Computed values

Compound, Space group, System, Method, Remark, Result
Tl3MnSc3S8, R-3m, -, DFT (r2SCAN), -, avg. Bader charge (Tl) 0.65 e; avg. Bader charge (Mn) 1.38 e; avg. Bader charge (Sc) 1.87 e; avg. Bader charge (S) -1.12 e
AlMo₂N₄W, P3m1, "(11-20)-oriented surface, 7.4 Å thick film", hybrid DFT (HSE06), doubtful: it includes the strain energy of another functional's geometry, E_surf 1.21 J/m^2
Sc3NiGe2, Pnma, -, DFT (r2SCAN), -, formation energy -0.84 eV/atom
C₁₄H₁₈Cl₃NO₂S, P2₁, -, r2SCAN+rVV10, -, electron density-of-states effective mass 13 mₑ; N_c at 300 K 1.1e+21 cm^-3; energy of the next conduction band above the lowest one 0.00 eV; effective mass of holes 8.8 mₑ; hole DOS mass m_dh 7.1 mₑ; effective density of states for holes at T = 300 K 4.8e+20 cm^-3
Cr₃Cu₂S₈Ta, Pmna, -, DFT (r2SCAN), -, convex hull distance ΔE_hull 0.0 meV per atom; E_coh 4.53 eV/atom; density 4.87 g/cm^3; heat of formation with spin-orbit effects included -0.971 eV/atom
Ta7Ni, Im-3m, -, DFT (PBEsol), -, mean atomic volume 16.7 Å3/atom
Cl₆HgK₂Mn, P-1, -, r2SCAN+U+rVV10, -, electron density-of-states effective mass 0.49 mₑ; N_c at 300 K 8.7e+18 cm^-3; energy offset of the next same-spin conduction band 0.77 eV; effective mass of holes 0.71 mₑ; hole DOS mass m_dh 1.6 mₑ; effective density of states for holes at T = 300 K 5e+19 cm^-3
ScSn, Cmcm, "wavelength: 633, thickness: 10", DFT (r2SCAN), -, smallest principal value of ħω_p 2.53 eV; intermediate-to-maximum principal plasma frequency ratio 0.58; reflectance R at λ = 633 nm 45 %; plasmonic quality factor −ε_1/ε_2 at 633 nm 0.00; L* value 71; CIE a* 5
Al2Ge2O7, P21/c, holes, r2SCAN + spin-orbit coupling, -, maximum PF/τ at 300 K 29 ×10¹⁰ W/(m K² s); maximum PF/τ at 600 K 42 ×10¹⁰ W/(m K² s); maximum PF/τ at 900 K 44 ×10¹⁰ W/(m K² s)
ordered Hf₀.₇₅Zr₀.₂₅O₂, I-42m, "(001)-oriented surface, terminated by 2 O, with HfZr beneath, from the bulk band edges", DFT (r2SCAN), -, CBM depth below vacuum 3.23 eV
paratellurite (O₂Te), -, (001)-plane biaxial strain: +2%, hybrid DFT (HSE06), -, CBM effective mass 0.89 mₑ
Ba4AsP, P4/mmm, "(101) surface, 8.8 Å film", hybrid DFT (HSE06), doubtful: the gap is so narrow that the bands may be crossed or inverted, theoretical E_g^dir 0.382 eV
Ba₃O₉Ru₂, R-3c, calculated at 300 K, DFT (r2SCAN), -, cutoff frequency for 50% of the phonon heat transport 41 cm^-1; cutoff frequency for 90% of the phonon heat transport 128 cm^-1
Rb3Ta(O2)4, I-42m, "(101) surface, ending in half a plane of Rb over O, from the bulk band edges", DFT (r2SCAN), -, CBM depth below vacuum 0.16 eV
Sr2CuO2F, R-3m, -, DFT (r2SCAN), -, maximum polar LO phonon wavenumber 694 cm^-1
AlCa₂GaIr₂, C2/c, -, optB88-vdW, -, average DOS within approximately ±0.4 eV of the Fermi level 0.410 states/eV per atom
Cl₆MnTc, C2, -, r2SCAN+U+rVV10, -, convex hull distance ΔE_hull 0.0 meV per atom; density 3.15 g/cm^3
CoF₆Mo, R-3, -, r2SCAN+U shifted to the HSE06 gap, -, long-wavelength index of refraction 1.63; high-frequency dielectric constant ε_∞ 2.66; refractive index n (λ = 589 nm) 1.68; long-wavelength Δn 0.014; birefringence Δn at 589 nm 0.009; direct absorption onset at α = 1 μm⁻¹ 2.83 eV
Al₄Co₆NbTa, I4/mmm, "-2.25% biaxial strain parallel to (001), zero out-of-plane strain", DFT (r2SCAN), -, lowest zone-centre optic mode frequency (negative when imaginary) 112.3 cm^-1
InAl3P2Sb2, Cm, +2.25% shear strain between [010] and [001], vdW-DF3-opt2, -, theoretical E_g^dir 0.664 eV
ClEu₂H₃, P-3m1, calculated at 300 K, DFT (r2SCAN), -, cubic anharmonicity of the forces at classical thermal amplitudes as a percentage of the harmonic term 20; percent of heat-carrying phonon scattering due to four-phonon processes 17; off-diagonal contribution to lattice thermal conductivity in percent 4
P63/mmc Re(0001) on P-1 Mg2V2O7(001), -, -, r2SCAN+rVV10 with HSE06 band edges, this method failed a lab check: a barrier's change between two metals on one substrate, electron Schottky barrier 0.497 eV; hole Schottky barrier 3.73 eV
Co₃Cs₂F₁₂Sr, C2/m, -, r2SCAN+U, -, mean Bader basin volume V_Bader of Cs 36.1 Å3; mean Bader basin volume V_Bader of Sr 16.6 Å3; mean Bader basin volume V_Bader of Co 7.9 Å3; mean Bader basin volume V_Bader of F 14.8 Å3
LaNi₂, I4₁/amd, -, DFT (r2SCAN), -, ε_1 at 633 nm 3.1; imaginary part of the dielectric constant at a wavelength of 633 nm 29